Computed values

Q: What does DFT-r2SCAN give for NaCaVO4 [Cmcm]?
A: The strongest Raman line is 891 cm-1, the strongest Raman line percent of area is 32, the strongest Raman line efficiency is 140 ×10⁻⁹ per cm per sr, the total Raman efficiency is 430 ×10⁻⁹ per cm per sr and the mean electronic permittivity is 3.15.

Task: estimate the DFT-r2SCAN result for Sr₂Al₆O₁₁ [Pnnm, #58].
Answer: strongest Raman line 340 cm-1, strongest Raman line percent of area 11, strongest Raman line efficiency 6.4 ×10⁻⁹ per cm per sr, total Raman efficiency 58 ×10⁻⁹ per cm per sr and mean electronic permittivity 2.89

Task: estimate the DFT-r2SCAN result for LaYO2Te [I4mm].
Answer: strongest Raman line 464 cm-1, strongest Raman line percent of area 50, strongest Raman line efficiency 180 ×10⁻⁹ per cm per sr, total Raman efficiency 350 ×10⁻⁹ per cm per sr and mean electronic permittivity 6.30

Q: What does r2SCAN+rVV10 and r2SCAN give for barium trisulfide [P-42₁m, #113]?
A: The strongest Raman line is 457 cm-1, the strongest Raman line percent of area is 30, the strongest Raman line efficiency is 1000 ×10⁻⁹ per cm per sr, the total Raman efficiency is 3500 ×10⁻⁹ per cm per sr and the mean electronic permittivity is 5.61.

Task: estimate the DFT-r2SCAN result for Cu2Ga2SeS3 [C2].
Answer: strongest Raman line 312 cm-1, strongest Raman line percent of area 30, strongest Raman line efficiency 3500 ×10⁻⁹ per cm per sr, total Raman efficiency 12000 ×10⁻⁹ per cm per sr and mean electronic permittivity 7.86

Experimentally, Bi2Te3 (R-3m) has an electronic permittivity of 85 (in the basal plane).
Task: estimate the r2SCAN+rVV10 and r2SCAN result for Bi2Te3 [P-3m1].
Answer: strongest Raman line 106 cm-1, strongest Raman line percent of area 39, strongest Raman line efficiency 91000 ×10⁻⁹ per cm per sr, total Raman efficiency 240000 ×10⁻⁹ per cm per sr and mean electronic permittivity 19.85

Task: estimate the DFT-r2SCAN result for AgAl(SeO4)2 [C2/m].
Answer: strongest Raman line 903 cm-1, strongest Raman line percent of area 36, strongest Raman line efficiency 400 ×10⁻⁹ per cm per sr, total Raman efficiency 1100 ×10⁻⁹ per cm per sr and mean electronic permittivity 3.09

Task: estimate the DFT-r2SCAN result for LaHfF₇ [P2₁, #4].
Answer: strongest Raman line 632 cm-1, strongest Raman line percent of area 21, strongest Raman line efficiency 11 ×10⁻⁹ per cm per sr, total Raman efficiency 52 ×10⁻⁹ per cm per sr and mean electronic permittivity 2.19

Q: What does r2SCAN+rVV10 and r2SCAN give for Ba2BiAlS5 [Cmc21]?
A: The strongest Raman line is 284 cm-1, the strongest Raman line percent of area is 22, the strongest Raman line efficiency is 620 ×10⁻⁹ per cm per sr, the total Raman efficiency is 2800 ×10⁻⁹ per cm per sr and the mean electronic permittivity is 5.80.

Task: estimate the r2SCAN+rVV10 and r2SCAN result for AlSe [P-6m2].
Answer: strongest Raman line 135 cm-1, strongest Raman line percent of area 79, strongest Raman line efficiency 2400 ×10⁻⁹ per cm per sr, total Raman efficiency 3000 ×10⁻⁹ per cm per sr and mean electronic permittivity 5.94

Q: What does DFT-r2SCAN give for D03 FeCo₃?
A: The strongest Raman line is 241 cm-1.

Q: What does DFT-r2SCAN give for Ba10(PO4)6S [P-3]?
A: The strongest Raman line is 928 cm-1, the strongest Raman line percent of area is 27, the strongest Raman line efficiency is 47 ×10⁻⁹ per cm per sr, the total Raman efficiency is 170 ×10⁻⁹ per cm per sr and the mean electronic permittivity is 2.98.

Q: What does DFT-r2SCAN give for BaMg₂(AsO₄)₂ [R-3, #148]?
A: The strongest Raman line is 829 cm-1, the strongest Raman line percent of area is 46, the strongest Raman line efficiency is 150 ×10⁻⁹ per cm per sr, the total Raman efficiency is 320 ×10⁻⁹ per cm per sr and the mean electronic permittivity is 2.99.

Task: estimate the DFT-r2SCAN result for CaZn₂TeO₆ [R3, #146].
Answer: strongest Raman line 718 cm-1, strongest Raman line percent of area 46, strongest Raman line efficiency 170 ×10⁻⁹ per cm per sr, total Raman efficiency 370 ×10⁻⁹ per cm per sr and mean electronic permittivity 3.81

Task: estimate the DFT-r2SCAN result for yttrium metaphosphate [Cc, #9].
Answer: strongest Raman line 1197 cm-1, strongest Raman line percent of area 18, strongest Raman line efficiency 31 ×10⁻⁹ per cm per sr, total Raman efficiency 170 ×10⁻⁹ per cm per sr and mean electronic permittivity 2.43

Task: estimate the DFT-r2SCAN result for Ga₂GeSe [I-42d, #122].
Answer: strongest Raman line 186 cm-1, strongest Raman line percent of area 45, strongest Raman line efficiency 10000 ×10⁻⁹ per cm per sr, total Raman efficiency 23000 ×10⁻⁹ per cm per sr and mean electronic permittivity 12.28